- TiTaNb2C4 (No. 123): MACE-MPA-0 (machine-learned potential) volume of the unit cell 88.37 Å³, number of atoms in the cell 8